Crystal; Symmetry; System; Theory; Remark; Result; measured
quartz-type GeO₂; -; -; r2SCAN meta-GGA; -; B0 42 GPa; bulk modulus = 34.3 GPa (quartz structure, isothermal, no pressure derivative given, static compression)
CaCo₃Si₂; P6/mmm; -; r2SCAN meta-GGA; -; product of resistivity and electron mean free path along the least favourable axis 27.8 ×10⁻¹⁶ Ω m²; -
TiCoSi; P6̄2m; +2.4% uniaxial strain along [11-20]; PET-MAD-S 1.6 (machine-learned potential); without LO-TO splitting; top zone-centre optical mode 434 cm⁻¹; -
BaRu2Sb2; I4/mmm; -; DFT (PBEsol); -; lowest ω_opt(Γ) (< 0 if imaginary) 88.11 cm⁻¹; -
Fe₉(PO₄)₈; P1̄; -; r2SCAN+U; -; ΔEf -2.1 eV/atom; -
Eu₃MnO₆; R3̄; -; r2SCAN+U; -; "Drude plasma energy ħΩ_p 0.37 eV; square root of the mean-square Fermi velocity 0.31 ×10⁵ m/s; bulk resistivity × electron mean free path 122 ×10⁻¹⁶ Ω m²; ħω_p,min 0.30 eV; highest plasma frequency ωp in any direction 0.40 eV; resistivity × MFP along the best axis 108 ×10⁻¹⁶ Ω m²"; -
CaYPt₄Sn₂; P6̄m2; gold replacing platinum (Au_{Pt}) (next to 3 Ca, 4 Pt, 3 Sn and 1 Y), 1 in 16; r2SCAN meta-GGA; -; substitution energy 0.4 eV; -
LiBaAlV2Si3O12; P21; -; r2SCAN+U; -; "mass density 3.91 g/cm^3; energy relative to competing phases 34 meV/atom"; -